Computed values

DFT-LDA predicts that Hf<sub>3</sub>S<sub>5</sub>Se in R3 has a conventional cell volume (hexagonal axes, Z = 3) of 571.5 Å³.
r2SCAN meta-GGA gives TiPd in P4/nmm a volume of the conventional unit cell of 62.82 Å³ and a number of formula units Z of 2.